1. Zn6La2Ge3 [P-62m], dilute B dopant on a Ge site: r²SCAN dissolution energy at saturation 1.37 eV, ΔV on adding the solute -12.0 Å³ per solute atom
2. Cu3Al [Pmmn], dilute W solute: r²SCAN (remark: it replaces Cu) dissolution energy at saturation 1.81 eV, ΔV on adding the solute 6.8 Å³ per solute atom
3. orthorhombic CoSe2 [Pnnm], dilute Zr solute: r²SCAN (remark: it replaces Co) dissolution energy at saturation 2.80 eV, ΔV on adding the solute 24.0 Å³ per solute atom
4. NaCl-type ErP, dilute As impurity: r²SCAN (remark: it replaces P) dissolution energy at saturation 0.04 eV, ΔV on adding the solute 3.3 Å³ per solute atom
5. G-phase Al12Mn, dilute Ga impurity: r²SCAN (remark: it replaces Al) dissolution energy at saturation 0.07 eV, ΔV on adding the solute 0.5 Å³ per solute atom
6. GaAu3Ca [Pa-3], dilute Mn impurity: r²SCAN (remark: it replaces Ca) dissolution energy at saturation 0.31 eV, ΔV on adding the solute -3.9 Å³ per solute atom, impurity magnetic moment 4.5 μB
7. Cr5Ge3 [I4/mcm], dilute Nb impurity: r²SCAN (remark: it replaces Cr) dissolution energy at saturation 0.17 eV, ΔV on adding the solute 3.3 Å³ per solute atom, impurity magnetic moment 0.3 μB
8. NiPt3Si4 [P21/m], dilute Cr solute: r²SCAN (remark: it replaces Pt) dissolution energy at saturation -0.04 eV, ΔV on adding the solute -3.9 Å³ per solute atom, impurity magnetic moment 1.7 μB